First-principles data

compound & symmetry & case & functional & remark & result \\
\hline
calcite-type gallium borate & - & temperature: 300 & DFT-HSE06 & - & lattice thermal conductivity in its best direction at 300 K by the Boltzmann equation in HSE06 15.87 W/(m K); mean lattice thermal conductivity with one isotope of each element at 300 K by the Boltzmann equation in HSE06 15.94 W/(m K); share of the heat-carrying phonons' scattering that is by four-phonon collisions at 300 K by the Boltzmann equation in HSE06 2.9 %; free path beyond which half of the heat is carried at 300 K by the Boltzmann equation in HSE06 34.3 nm; lattice thermal conductivity along a at 300 K by the Boltzmann equation in HSE06 15.54 W/(m K); lattice thermal conductivity along b at 300 K by the Boltzmann equation in HSE06 15.54 W/(m K) \\
C$_7$H$_7$N$_{13}$O$_7$ & P$\bar{1}$ & - & r2SCAN+rVV10 shifted to the HSE06 gap & - & onset of direct absorption at 1 per μm 3.34 eV; calculated onset above band gap 0.02 eV; onset of direct absorption at 10 per μm 3.41 eV; direct absorption at 589 nm 0.00 per μm; efficiency of an ideal solar cell 0.5 μm thick by direct absorption 2.0 % \\
M-yttrium tantalate & C2/c & vacancy on the tantalum sublattice (V$_{\mathrm{Ta}}$) & DFT-HSE06 & further charges may be stable & transition level above valence band (-1/-2) 2.55 eV; transition level below conduction band (-1/-2) 3.16 eV; transition level above valence band (-2/-5) 2.66 eV; transition level below conduction band (-2/-5) 3.05 eV \\
Rb$_3$Sb$_2$Br$_9$ & P2$_1$/c & vacancy on the antimony sublattice (V$_{\mathrm{Sb}}$), Wyckoff 4e, x = 0.32, y = 0.51, z = 0.15, equilibrated with the competing phases the compound would decompose into & r2SCAN+rVV10 with HSE06 band edges & further charges may be stable & formation energy with Fermi level at valence band top (charge -1) 3.54 eV; formation energy with Fermi level at valence band top (charge -2) 4.25 eV; formation energy with Fermi level at valence band top (charge -3) 5.98 eV \\
Ca$_2$Ag$_5$ & Ibam & - & DFT-r2SCAN & - & resistivity times mean free path along worst axis 18.3 ×10⁻¹⁶ Ω m² \\
CuZn$_2$InS$_4$ & Pmn2$_1$ & - & DFT-r2SCAN & - & formation energy -0.8 eV per atom \\
SrAg$_2$S$_2$ & P$\bar{3}$m1 & - & r2SCAN + SOC & - & undoped conductivity over relaxation time (900 K) 0.0037 ×10¹⁸ per Ω m s \\
Ba2Au6ZnAl & R-3m & - & DFT-r2SCAN & - & plasma frequency 4.08 eV; rms Fermi velocity 6.41 ×10⁵ m/s; resistivity times mean free path 20.1 ×10⁻¹⁶ Ω m²; lowest plasma frequency 3.26 eV; highest plasma frequency 4.43 eV; resistivity times mean free path along best axis 17.2 ×10⁻¹⁶ Ω m² \\